DFT results

| Compound | Method | Valence offset (film less substrate) [eV] | Conduction offset (film less substrate) [eV] |
|---|---|---|---|
| InP(111)A covered by Ba2NF(0001), fit 4 | r²SCAN+rVV10 with HSE06 band edges | 0.502 | 0.959 |